Computed values

Formula; Symmetry; Method; Remark; Result
BaAg2Zn2; P-1; DFT-r2SCAN; -; "energy above the ground-state hull 71 meV/atom; cohesion energy 2.32 eV per atom; total DOS at the Fermi energy 0.49 per eV per atom; γ_band 5.75 mJ/(mol K²); mass density 6.66 g/cm^3"
RuIr3; Fmmm; PBEsol+DMFT; -; Sommerfeld coefficient 9.456 mJ/(mol K²)
ordered MgS0.5Se0.5; R-3m; PET-OMAD-S (machine-learned potential); -; standard entropy at 298.15 K 59.02 J/(mol K)
amorphous W50B40N10; -; DFT-r2SCAN; a learned potential made the glass; "phonon entropy at room temperature 2.72 k_B per atom; E_ZPE 65.8 meV/atom"
YTa6Sn6; P6/mmm; DFT-r2SCAN; -; "energy above the ground-state hull 0.0 meV/atom; cohesion energy 5.73 eV per atom; total DOS at the Fermi energy 0.16 per eV per atom; γ_band 4.9 mJ/(mol K²); mass density 11.42 g/cm^3; SOC-corrected formation energy -0.244 eV per atom"
amorphous Ge30Te22Se48; -; r2SCAN+rVV10; a learned potential made the glass; "phonon entropy at room temperature 5.08 k_B per atom; E_ZPE 25.9 meV/atom"
ZrTi2Nb6; C2/m; DFT-r2SCAN; -; "energy above the ground-state hull 55 meV/atom; cohesion energy 5.91 eV per atom; total DOS at the Fermi energy 1.51 per eV per atom; γ_band 32.04 mJ/(mol K²); mass density 7.49 g/cm^3"
Ni5RhCu2; Immm; DFT-r2SCAN; -; "energy above the ground-state hull 49 meV/atom; cohesion energy 4.51 eV per atom; total DOS at the Fermi energy 0.96 per eV per atom; γ_band 18.08 mJ/(mol K²); mass density 9.67 g/cm^3"
MgRuSb; P4/nmm; DFT-r2SCAN; -; "energy above the ground-state hull 0.0 meV/atom; cohesion energy 3.88 eV per atom; total DOS at the Fermi energy 0.61 per eV per atom; γ_band 4.29 mJ/(mol K²); mass density 7.00 g/cm^3; SOC-corrected formation energy -0.360 eV per atom"
W4Mo3Cr; P4/mmm; DFT-r2SCAN; -; "energy above the ground-state hull 62 meV/atom; cohesion energy 6.47 eV per atom; total DOS at the Fermi energy 0.52 per eV per atom; γ_band 9.84 mJ/(mol K²); mass density 14.62 g/cm^3; SOC-corrected formation energy 0.064 eV per atom"
Sc2O; P-3m1; DFT-r2SCAN; -; "energy above the ground-state hull 30 meV/atom; cohesion energy 5.75 eV per atom; total DOS at the Fermi energy 0.41 per eV per atom; γ_band 2.88 mJ/(mol K²); mass density 3.81 g/cm^3"
PdTi6N4; Cmcm; DFT-r2SCAN; -; "energy above the ground-state hull 29 meV/atom; cohesion energy 6.24 eV per atom; total DOS at the Fermi energy 0.44 per eV per atom; γ_band 11.3 mJ/(mol K²); mass density 5.97 g/cm^3"